Calculated properties

| crystal | space group | system | functional | remark | result |
|---|---|---|---|---|---|
| Fe2P-type Mn2P | P-62m | - | r2SCAN meta-GGA | - | log-log slope of magnetic moment versus volume 1.31; bulk modulus under hydrostatic loading 105 GPa |
| WFeB4 | P-6m2 | - | r2SCAN meta-GGA | - | unscreened Drude plasma frequency ħω_p 2.24 eV; minimum unscreened plasma energy over polarizations 1.77 eV; solar absorptivity of the opaque material 46 %; visible light transmittance of a 10 nm film 23 %; spectral width of the indefinite-permittivity range 0.00 eV; mean imaginary part of the interband dielectric function from 800 to 2500 nm 46 |
| monoclinic Sr2Bi2O2Te3 | C2/m | neutral Sr vacancy, at the Sr-rich extreme | r²SCAN+rVV10 | - | unrelaxed defect formation energy 7.25 eV |
| monoclinic Y2CuZn2(001) | C2/m | Zn-terminated, with Cu beneath | r2SCAN meta-GGA | - | change in distance of the outermost Zn atoms from the slab midplane on relaxation -0.17 Å |
| monoclinic In4BAs3Sb2 | Cm | - | optPBE-vdW | doubtful: it includes the strain energy of another functional's geometry | ΔHf 0.06 eV atom⁻¹ |
| tetragonal Zr3ZnIn2(103) | P4/mmm | Zr-terminated, with ZrZnIn2 beneath | r2SCAN meta-GGA | - | E_vac − EF 4.18 eV |
| orthorhombic BaCu2Ge | Pmmn | - | r2SCAN meta-GGA | - | ΔHf -0.30 eV atom⁻¹ |
| CaSi(BO3)2 | R-3 | - | r2SCAN meta-GGA | - | Fröhlich αe 4.25; large electron polaron binding energy 384.0 meV; effective mass of the large electron polaron 6.031 m_0; Fröhlich polaron coupling constant αh of valence-band holes 6.20; ε∞ (polaron model input) 2.97; static relative permittivity εs entering the polaron model 8.4 |
| trigonal Li2Mn9GeO12 | P3m1 | - | r²SCAN+U | - | G 27 GPa; modulus of elasticity 74 GPa |
| RbIrS2 | R-3m | (0001) surface | r2SCAN meta-GGA | - | γ_surf 0.52 J/m² |
| rhombohedral BaHf4(PO4)6 | R-3 | 300 K | r2SCAN meta-GGA | - | frequency below which phonons contribute 50% of κL in 100 nm grains 60 cm⁻¹; frequency below which phonons contribute 90% of κL in 100 nm grains 221 cm⁻¹ |
| cubic K2PtPaO6 | Fm-3m | - | r2SCAN meta-GGA | - | avg. Bader charge (K) 0.85 e; avg. Bader charge (Pt) 1.88 e; avg. Bader charge (Pa) 2.91 e; avg. Bader charge (O) -1.08 e |
| MgBeSe2 | Cm | - | r2SCAN meta-GGA | - | static relative permittivity 7.7 |
| orthorhombic Sr4PSe2 | Cmcm | - | r²SCAN+rVV10 | - | average volume of strontium atoms by Bader partitioning 22.2 Å³; average volume of phosphorus atoms by Bader partitioning 48.6 Å³; average volume of selenium atoms by Bader partitioning 41.3 Å³ |
| monoclinic Na2PmAcSe4 | P2/m | - | r²SCAN+rVV10 | 4f levels left out | hull distance 11 meV per atom; mass per unit volume 5.39 g cm⁻³; DFT+SOC formation energy -1.963 eV atom⁻¹ |
| tetragonal BaPt2ZnAl | I-4m2 | - | r2SCAN meta-GGA | - | DOS at EF 0.42 per eV per atom |
| rhombohedral ZrTa2Nb2 | R-3m | - | r2SCAN meta-GGA | - | D(EF) with spin-orbit interaction 1.49 per eV per atom; atomization energy per atom with SOC 6.56 eV atom⁻¹ |
| rock salt scandium arsenide | - | - | PET-OMAD-S (machine-learned potential) | - | arithmetic mean of the Voigt and Reuss shear moduli 50.32 GPa; Young's modulus E in the Hill approximation 127.1 GPa; C11 204.4 GPa; C12 32.04 GPa; C44 34.55 GPa; Γ-point frequency of the computational cell's topmost phonon branch 242.7 cm⁻¹ |
| hexagonal AgCdCO3H | P-6m2 | - | r2SCAN meta-GGA | - | volume 12.1 Å³/atom |
| tetragonal Ba3Sn2 | P43212 | Sn vacancy, under the most favorable growth conditions for the defect | r²SCAN with HSE06 band edges | - | E_form at the VBM (q = +2) 0.62 eV; E_form at the VBM (q = +1) 1.30 eV; E_form at the VBM (q = 0) 2.04 eV |
| ludwigite-type Cu2FeO2(BO3) | - | - | r²SCAN+U | - | hole effective mass at 9° from [10−1] 1.9 m_0; mh at 26° to the (100) plane normal 2.1 m_0; hole effective mass along the b axis 3.4 m_0 |
| orthorhombic Ag3CrCl8 | C222 | - | r²SCAN+U+rVV10 | - | ρλ product along the least favorable axis 656 ×10⁻¹⁶ Ω m²; current spin polarization 9 % |
| Li2CdMoF8 | C2/m | - | r²SCAN+U | - | Nv at 300 K 4.9e+20 cm^-3; spacing between the uppermost valence band and the next one of like spin 0.45 eV; splitting between the highest spin-up and highest spin-down valence states 1.56 eV |
| orthorhombic ErRhGa | Pnma | - | r2SCAN meta-GGA | - | zz component of the Rh electric-field-gradient tensor in its principal axis system 10.6 ×10²¹ V/m²; η of the EFG at Rh 0.01; zz component of the Ga electric-field-gradient tensor in its principal axis system -5.15 ×10²¹ V/m²; η of the EFG at Ga 0.96; unsigned quadrupole coupling constant (QCC) of Ga 21.3 MHz; position of the highest-frequency peak in the gallium NQR spectrum 12.2 MHz |